## yttrium ruthenium sulfide (Y6RuS4) [No. 63]
DFT (r2SCAN) results
reflectance at 450 nm: 35 %
reflectance at 550 nm: 39 %
reflectance at 633 nm: 44 %
reflectance at 650 nm: 45 %

## scandium iron nickel carbide (Sc2FeNiC) [No. 123]
DFT (r2SCAN) results
reflectance at 450 nm: 46 %
reflectance at 550 nm: 46 %
reflectance at 633 nm: 45 %
reflectance at 650 nm: 45 %

## Sc2CuIn intermetallic [No. 123]
DFT (r2SCAN) results
reflectance at 450 nm: 44 %
reflectance at 550 nm: 48 %
reflectance at 633 nm: 49 %
reflectance at 650 nm: 49 %

## calcium gold silicide (CaAuSi) [No. 187]
DFT (r2SCAN) results
reflectance at 450 nm: 53 %
reflectance at 550 nm: 47 %
reflectance at 633 nm: 52 %
reflectance at 650 nm: 53 %

## Cu2HfIn [P63/mmc]
DFT (r2SCAN) results
reflectance at 450 nm: 47 %
reflectance at 550 nm: 54 %
reflectance at 633 nm: 53 %
reflectance at 650 nm: 52 %

## Fe2CoRh intermetallic [No. 123]
DFT (r2SCAN) results
reflectance at 450 nm: 55 %
reflectance at 550 nm: 52 %
reflectance at 633 nm: 50 %
reflectance at 650 nm: 50 %

## NbW4 [C2/m]
DFT (r2SCAN) results
reflectance at 450 nm: 53 %
reflectance at 550 nm: 54 %
reflectance at 633 nm: 58 %
reflectance at 650 nm: 59 %

## MnPt5Cu2 intermetallic [No. 139]
DFT (r2SCAN) results
reflectance at 450 nm: 59 %
reflectance at 550 nm: 63 %
reflectance at 633 nm: 67 %
reflectance at 650 nm: 67 %